Calculated properties

compound & experiment & functional & remark & result \\
\hline
P63mc InN(10-10) on top of P63mc AlN(10-10) & the interface of AlN with InN: conduction band offset 4 eV (AlN's edge is the higher, derived from XPS valence band offset, type-I); the interface of InN with AlN: valence band offset 1.32 eV (in size, heterojunction listed as AlN/InN; depends on growth order, in-situ XPS) & HSE06 & this method missed its lab check & valence band offset Ev(InN) − Ev(AlN) 1.08 eV; conduction band offset Ec(InN) − Ec(AlN) -3.88 eV \\
P212121 Rb2S5(001) on top of C2/m HgCdO2(100) & - & r2SCAN+rVV10 with HSE06 band edges & - & valence band offset Ev(Rb2S5) − Ev(HgCdO2) 0.529 eV; conduction band offset Ec(Rb2S5) − Ec(HgCdO2) 1.44 eV \\
Pnma GeS(100) on P-3m1 SnS2(0001) & - & r2SCAN+rVV10 with HSE06 band edges & - & valence band offset Ev(GeS) − Ev(SnS2) 1.93 eV; conduction band offset Ec(GeS) − Ec(SnS2) 1.33 eV \\
P63mc BeO(10-10) on P-3m1 SrZn2As2(10-11) & - & r2SCAN+rVV10 with HSE06 band edges & - & valence band offset Ev(BeO) − Ev(SrZn2As2) -4.84 eV; conduction band offset Ec(BeO) − Ec(SrZn2As2) 3.66 eV \\
P-4m2 InGaP2(100) [zincblende (110)] on I-42d CdSiAs2(110) & - & HSE06 & not checked against measurements & valence band offset Ev(InGaP2) − Ev(CdSiAs2) -0.21 eV; conduction band offset Ec(InGaP2) − Ec(CdSiAs2) 0.13 eV \\
I4/mcm AgAuF4(110) on top of Pa-3 SrN2O6(110) & - & r2SCAN+rVV10 with HSE06 band edges & - & valence band offset Ev(AgAuF4) − Ev(SrN2O6) 1.87 eV; conduction band offset Ec(AgAuF4) − Ec(SrN2O6) -1.61 eV \\
Pm-3m Ca3SnO(110) on top of Fm-3m Rb2S(111) & - & r2SCAN+rVV10 with HSE06 band edges & - & valence band offset Ev(Ca3SnO) − Ev(Rb2S) 3.05 eV; conduction band offset Ec(Ca3SnO) − Ec(Rb2S) 0.33 eV \\
P-3m1 Sm2O2S(01-11) on top of I-42d AgGaTe2(101) & - & r2SCAN+rVV10 with HSE06 band edges & 4f levels left out & valence band offset Ev(Sm2O2S) − Ev(AgGaTe2) -1.33 eV; conduction band offset Ec(Sm2O2S) − Ec(AgGaTe2) 1.55 eV \\
P63/mmc Na3As(0001) on top of I4/mmm Ba2ZrO4(001) & - & r2SCAN+rVV10 with HSE06 band edges & - & valence band offset Ev(Na3As) − Ev(Ba2ZrO4) 2.33 eV; conduction band offset Ec(Na3As) − Ec(Ba2ZrO4) -1.57 eV \\
I-42d ZnGeAs2(110) on top of P-4m2 AlInP2(112) [zincblende (110)], coincidence cell 2 & - & HSE06 & not checked against measurements & valence band offset Ev(ZnGeAs2) − Ev(AlInP2) 0.74 eV; conduction band offset Ec(ZnGeAs2) − Ec(AlInP2) -0.40 eV \\
R-3c Al2O3(0001) on top of R-3 ZnPtF6(01-12) & - & r2SCAN+rVV10 with HSE06 band edges & - & valence band offset Ev(Al2O3) − Ev(ZnPtF6) 1.12 eV; conduction band offset Ec(Al2O3) − Ec(ZnPtF6) 5.05 eV \\
P4/n SrBr2(110) on I-42d CuInSe2(101) & - & r2SCAN+rVV10 with HSE06 band edges & - & valence band offset Ev(SrBr2) − Ev(CuInSe2) -2.29 eV; conduction band offset Ec(SrBr2) − Ec(CuInSe2) 2.48 eV \\
F-43m YPtSb(110) on Pnma GdScO3(001) & - & r2SCAN+rVV10 with HSE06 band edges & 4f levels left out & valence band offset Ev(YPtSb) − Ev(GdScO3) 3.65 eV; conduction band offset Ec(YPtSb) − Ec(GdScO3) -1.99 eV \\
C2221 Y3TaO7(100) on top of F-43m CdS(110) & - & r2SCAN+rVV10 with HSE06 band edges & - & valence band offset Ev(Y3TaO7) − Ev(CdS) -0.645 eV; conduction band offset Ec(Y3TaO7) − Ec(CdS) 2.31 eV \\
Pm-3m SrTiO3(100) on top of Fm-3m MgO(100) & the interface of MgO with SrTiO3: valence band offset 0 eV (in size) & r2SCAN+rVV10 with HSE06 band edges & - & valence band offset Ev(SrTiO3) − Ev(MgO) -0.43 eV; conduction band offset Ec(SrTiO3) − Ec(MgO) -3.78 eV \\
C2/m As2Te3(001) on top of R-3m RbLaO2(10-14) & - & r2SCAN+rVV10 with HSE06 band edges & - & valence band offset Ev(As2Te3) − Ev(RbLaO2) 1.40 eV; conduction band offset Ec(As2Te3) − Ec(RbLaO2) -2.68 eV \\
R-3 MnTiO3(01-12) on top of F-43m AlP(110) & - & r2SCAN+rVV10 with HSE06 band edges & - & valence band offset Ev(MnTiO3) − Ev(AlP) -1.07 eV; conduction band offset Ec(MnTiO3) − Ec(AlP) 0.02 eV \\
I-42m Cu2HgSiTe4(110) on top of P21/c Pb2O3(10-1) & - & r2SCAN+rVV10 with HSE06 band edges & - & valence band offset Ev(Cu2HgSiTe4) − Ev(Pb2O3) 1.21 eV; conduction band offset Ec(Cu2HgSiTe4) − Ec(Pb2O3) -0.08 eV \\
R-3c GaF3(11-20) on P4/nbm BaAl2Te4(100) & - & r2SCAN+rVV10 with HSE06 band edges & - & valence band offset Ev(GaF3) − Ev(BaAl2Te4) -5.80 eV; conduction band offset Ec(GaF3) − Ec(BaAl2Te4) -0.0500 eV \\
F-43m InAs(110) on top of Ia-3 Dy2O3(110) & - & r2SCAN+rVV10 with HSE06 band edges & 4f levels left out & valence band offset Ev(InAs) − Ev(Dy2O3) 2.41 eV; conduction band offset Ec(InAs) − Ec(Dy2O3) -2.80 eV \\
Fm-3m Cs2TeCl6(100) on P4/nmm WO3(001) & - & r2SCAN+rVV10 with HSE06 band edges & - & valence band offset Ev(Cs2TeCl6) − Ev(WO3) 1.54 eV; conduction band offset Ec(Cs2TeCl6) − Ec(WO3) 3.07 eV \\
Pmc21 AlInN2(010) [wurtzite (10-10)] on top of P-3m1 HfS2(0001) & - & r2SCAN+rVV10 with HSE06 band edges & - & valence band offset Ev(AlInN2) − Ev(HfS2) 0.57 eV; conduction band offset Ec(AlInN2) − Ec(HfS2) 1.24 eV \\
P4/nmm ThOS(001) on P213 ZrOS(100) & - & r2SCAN+rVV10 with HSE06 band edges & - & valence band offset Ev(ThOS) − Ev(ZrOS) -0.05 eV; conduction band offset Ec(ThOS) − Ec(ZrOS) -1.68 eV \\
Cmce P(010) on R-3m CuInO2(01-12) & - & r2SCAN+rVV10 with HSE06 band edges & - & valence band offset Ev(P) − Ev(CuInO2) 0.83 eV; conduction band offset Ec(P) − Ec(CuInO2) -0.46 eV \\
P-4m2 Ga2AsP(100) [zincblende (110)] on top of P-4m2 Si3Ge(112) [diamond structure (110)], coincidence cell 2 & - & r2SCAN+rVV10 with HSE06 band edges & not checked against measurements & valence band offset Ev(Ga2AsP) − Ev(Si3Ge) -0.29 eV; conduction band offset Ec(Ga2AsP) − Ec(Si3Ge) 0.65 eV \\
I-42d ZnSiAs2(110) on top of I-42d ZnGeP2(110) & - & HSE06 & not checked against measurements & valence band offset Ev(ZnSiAs2) − Ev(ZnGeP2) 0.26 eV; conduction band offset Ec(ZnSiAs2) − Ec(ZnGeP2) 0.08 eV \\
F-43m GaP(110) on top of F-43m CuBr(110) & - & r2SCAN+rVV10 with dielectric-dependent hybrid r2SCAN band edges & not checked against measurements & valence band offset Ev(GaP) − Ev(CuBr) 0.28 eV; conduction band offset Ec(GaP) − Ec(CuBr) -0.09 eV \\
P-3m1 CaMg2N2(10-11) on top of I-42d CaGeN2(100) & - & r2SCAN+rVV10 with HSE06 band edges & - & valence band offset Ev(CaMg2N2) − Ev(CaGeN2) 1.08 eV; conduction band offset Ec(CaMg2N2) − Ec(CaGeN2) 0.38 eV \\
Fm-3m BaS(100) on top of P3121 Te(10-10) & - & r2SCAN+rVV10 with HSE06 band edges & - & valence band offset Ev(BaS) − Ev(Te) -1.23 eV; conduction band offset Ec(BaS) − Ec(Te) 1.42 eV \\
I41/a HfGeO4(001) on R-3m MgCN2(01-12) & - & r2SCAN+rVV10 with HSE06 band edges & - & valence band offset Ev(HfGeO4) − Ev(MgCN2) -2.13 eV; conduction band offset Ec(HfGeO4) − Ec(MgCN2) -0.913 eV \\
P-4m2 InGaSb2(100) [zincblende (110)] on Cmce P(010) & - & r2SCAN+rVV10 with HSE06 band edges & - & valence band offset Ev(InGaSb2) − Ev(P) 0.0820 eV; conduction band offset Ec(InGaSb2) − Ec(P) -0.198 eV \\
C2/m Ga2O3(100) on top of I-4 InPS4(100) & - & r2SCAN+rVV10 with HSE06 band edges & - & valence band offset Ev(Ga2O3) − Ev(InPS4) -0.466 eV; conduction band offset Ec(Ga2O3) − Ec(InPS4) 0.236 eV \\